DFT results

With HSE06, we obtain for BaF6Mo in R-3 a total spin moment of 2.0 μB/formula unit.

Calculations on CoMnP4 in P2/m with PBEsol (remark: another spin order may be lower) yield a net magnetic moment of 0.64 μB per formula unit.

Calculations on Hf2Nb2O13Sn4 in C2 with r²SCAN yield a total magnetic moment of 0.00 μB/formula unit.

With r²SCAN, we obtain for β-B4Gd2O9 (remark: the magnetic order is undecided) a magnetic moment of 0.00 μB per formula unit.

Calculations on AlAs2Hf3Mo3 in P-62m with r²SCAN (remark: the magnetic order is undecided) yield a total magnetic moment of 0.00 μB/formula unit.

Calculations on MoCd7As16 in I222 with r2SCAN+rVV10 yield a magnetic moment of 0.00 μB/formula unit.

Calculations on BaLu2O5Zn in P4/mbm with r²SCAN yield a total magnetic moment per formula unit of 0.00 μB.

Calculations on Cl3F2KTh in Pnma with r2SCAN+rVV10 yield a net magnetic moment of 0.00 μB/formula unit.

Calculations on CsO6Pb3 in P-31m with r²SCAN yield a total spin moment per formula unit of 0.00 μB.

With r²SCAN, we obtain for MgPt2Si2 in C2/m a total magnetic moment per formula unit of 0.00 μB.

Calculations on CuMn3Ni7Pt in Pmmm with PBEsol (remark: another spin order may be lower) yield a net moment of 13.45 μB/formula unit.

Calculations on CuGa2N4P in I-42m with r²SCAN yield a net magnetisation per formula unit of 0.00 Bohr magnetons.